DFT results

Calculations on N replacing O in SrTiSiO$_5$ (C2/c) (site 8f at 0.19 0.43 0.9) with DD-RSH-CAM (remark: further charges may be stable) yield an E(3+/2+) - E$_{VBM}$ of 2.30 eV, an E$_{CBM}$ - E(3+/2+) of 3.85 eV, an E(2+/-) - E$_{VBM}$ of 3.28 eV and an E$_{CBM}$ - E(2+/-) of 2.87 eV.
Calculations on a (001) slab of iron monoaluminide (FeAl) (Imma) (12.2 Å film) with PBEsol yield a magnetization M of 0.90 μB/atom.
With r2SCAN, we obtain for a (101) slab of calcium cobalt silicide CaCo$_2$Si$_2$ (I4/mmm) (terminated by half a plane of Ca, with Co beneath) a workfunction of 2.83 eV.
With G0W0 from r2SCAN, we obtain for TiTeSe (P3m1) a hot-electron inelastic mean free path at 5 eV calculated with G0W0 of 1.5 nm, a hot-hole lifetime at 2 eV (G0W0) of 6.3 fs and a G0W0 hole inelastic mean free path at 2 eV of 3.1 nm.